Simulation summary

PBEsol run on CuAlSiTe4 (I-4) finished: elastic-constant Debye temperature T_D = 213.8 K
r²SCAN run on ScAl2Ga6 (P6/mmm) finished: E_form = -0.06 eV per atom
HSE06 + spin-orbit coupling run on Ca3N2 (C2/m), holes finished: peak relaxation-time-normalized power factor at 300 K = 6.7 ×10¹⁰ W/(m K² s), peak relaxation-time-normalized power factor at 600 K = 11 ×10¹⁰ W/(m K² s), peak relaxation-time-normalized power factor at 900 K = 14 ×10¹⁰ W/(m K² s)
r2SCAN+U run on tetragonal RbPu2Br5 (#140) finished: Pu spin moment magnitude (with SOC) = 5.40 μ_B, net spin magnetic moment including spin–orbit interaction = 11.74 μB per formula unit
r2SCAN+rVV10 with HSE06 band edges run on trigonal ordered Mg0.5Hg0.5Se (#156), Se vacancy, Wyckoff position 1a (0, 0, 0.63) finished: transition level (0/+2) above E_v = 0.60 eV, transition level (0/+2) below E_c = 0.54 eV
r2SCAN+SOC run on monoclinic In8SnPb (#12) (remark: doubtful: it includes the strain energy of another functional's geometry) finished: E_form = 0.03 eV per atom
r2SCAN+rVV10 run on amorphous Zn57Al18Si18Sn7 oxide (remark: a learned potential made the glass; this method failed its lab check; its conductivities tend to be low) finished: Allen–Feldman thermal conductivity κ_AF at T = 600 K = 0.859 W m-1 K-1
r2SCAN + spin-orbit coupling run on In3VO7 (Cmcm), electrons finished: S at carrier concentration 1e+18 cm⁻³ and T = 300 K = -600 uV/K, S at carrier concentration 1e+19 cm⁻³ and T = 300 K = -404 uV/K, S at carrier concentration 1e+20 cm⁻³ and T = 300 K = -227 uV/K, S at carrier concentration 1e+21 cm⁻³ and T = 300 K = -82 uV/K
r²SCAN run on o-HfO2 (#29), Sr–Ta defect pair (Sr_Hf–Ta_Hf) finished: pair binding energy for Sr_Hf^{-2} + Ta_Hf^{+1} -> (Sr_Hf–Ta_Hf)^{-1} (> 0 is attractive) = 0.52 eV, pair binding energy for Sr_Hf^{-2} + Ta_Hf^{0} -> (Sr_Hf–Ta_Hf)^{-2} (> 0 is attractive) = 0.22 eV
r²SCAN run on monoclinic Ag2PdCr2S6 (#12) finished: net spin moment = 0.00 Bohr magnetons per atom
r²SCAN run on hexagonal LiSrP (#194), (0001) slab, terminated by a half-occupied layer of LiP, with Sr beneath finished: calculated electronic band gap of the surface = 1.15 eV
r2SCAN+rVV10 with HSE06 band edges run on Pca21 CoAsS(010)/I-4 Cu2ZnSnS4(100) heterointerface finished: valence-band offset (CoAsS minus Cu2ZnSnS4) = -0.139 eV, conduction-band offset (CoAsS minus Cu2ZnSnS4) = 0.316 eV
HSE06 run on tetragonal TiZn2Sb (#119), in the ZrZn2Sb lattice finished: density of states within about 0.2 eV of the Fermi energy = 0.402 states/eV per atom, average electron speed at the Fermi level = 4.807 10⁵ m/s
r2SCAN+rVV10 run on monoclinic Al2HfSe5 (#12), non-spin-polarized finished: volume per atom = 25.8 Å3/atom
r²SCAN run on tetragonal Y2HfIr4Si3 (#115) finished: partial DOS of Y 4d states at E_F per eV and Y atom = 0.44, partial DOS of Hf 5d states at E_F per eV and Hf atom = 0.50, partial DOS of Ir 5d states at E_F per eV and Ir atom = 0.24, partial DOS of Si 3p states at E_F per eV and Si atom = 0.26
r²SCAN run on Hf2ZnGe4 (Cmcm) finished: imaginary dielectric function ε_2 (interband only) at 0.5 eV = 72, imaginary dielectric function ε_2 (interband only) at 0.75 eV = 45, imaginary dielectric function ε_2 (interband only) at 1 eV = 34, imaginary dielectric function ε_2 (interband only) at 1.25 eV = 30, imaginary dielectric function ε_2 (interband only) at 1.5 eV = 29, imaginary dielectric function ε_2 (interband only) at 2 eV = 28
r2SCAN+U run on A-site-ordered perovskite HoCu3Fe4O12 (#204) finished: average on-site harmonic force constant for holmium = 99 N/m, average on-site harmonic force constant for copper = 360 N/m, average on-site harmonic force constant for iron = 246 N/m, average on-site harmonic force constant for oxygen = 207 N/m
r²SCAN run on rhombohedral La4ZnAl3 (#166) finished: width of the hyperbolic frequency range = 0.00 eV, ⟨ε_2^inter⟩ (800–2500 nm) = 30
PBEsol run on orthorhombic HfZr2Ru4Ge2Si2 (#71), in the HfZr2Ni4Ge2Si2 lattice finished: bulk modulus B = 293 GPa
r2SCAN (on a learned potential's structures, which DFT didn't relax again where its forces were small, with any size correction from that potential's own relaxations) run on rhombohedral Sr4PtO6 (#167) finished: V_O hopping barrier E_mig for the easiest percolating pathway = 0.87 eV
r²SCAN run on monoclinic Na2BePH (#11) finished: V_zz at the H nucleus = 0.85 ×10²¹ V/m², η of the EFG at H = 0.09, unsigned quadrupole coupling constant (QCC) of H = 0.059 MHz, frequency of the uppermost H NQR line = 0.046 MHz
HSE06 run on monoclinic ordered Ta0.5Nb0.5As (#7) finished: E_form = -0.80 eV per atom
r2SCAN + spin-orbit coupling run on K2CaV2O7 (P-1), holes (remark: The holes are so heavy that they may hop rather than move in bands, which the calculation assumes) finished: S at carrier concentration 1e+18 cm⁻³ and T = 300 K = 718 uV/K, S at carrier concentration 1e+19 cm⁻³ and T = 300 K = 520 uV/K, S at carrier concentration 1e+20 cm⁻³ and T = 300 K = 321 uV/K, S at carrier concentration 1e+21 cm⁻³ and T = 300 K = 123 uV/K
HSE06 run on hexagonal Hf6ZrTi2 (#191), (11-20) slab, 9.7-Å-thick slab finished: work function φ = 4.36 eV